compound; symmetry; system; functional; remark; energy of defect formation with the Fermi level at the gap centre [eV]
monoclinic AsSe2; #5; antimony-on-selenium substitution (Sb(Se)), growth environment most conducive to this defect, lattice site 4c (0.03, 0.28, 0.93); r2SCAN+rVV10 with HSE06 band edges; -; 1.16
stannite copper cadmium tin selenide; #121; fluorine-on-selenium substitution (F(Se)), optimal growth conditions for forming the defect; r2SCAN with HSE06 band edges; further charges may be stable; 1.04